| Crystal | Space group | Method | Result |
|---|---|---|---|
| NiIn2Se4 | P1 | r2SCAN+rVV10 | average Ni vibrational frequency ωav 169 cm⁻¹; average In vibrational frequency ωav 123 cm⁻¹; average Se vibrational frequency ωav 145 cm⁻¹ |
| KV5S8 | Cm | DFT-r2SCAN | average K vibrational frequency ωav 101 cm⁻¹; average V vibrational frequency ωav 214 cm⁻¹; average S vibrational frequency ωav 263 cm⁻¹ |
| Ti2CeO6 | C2/c | DFT-r2SCAN | average Ce vibrational frequency ωav 130 cm⁻¹; average Ti vibrational frequency ωav 301 cm⁻¹; average O vibrational frequency ωav 413 cm⁻¹ |
| HfBa4O6 | R-3c | DFT-r2SCAN | average Ba vibrational frequency ωav 101 cm⁻¹; average Hf vibrational frequency ωav 153 cm⁻¹; average O vibrational frequency ωav 326 cm⁻¹ |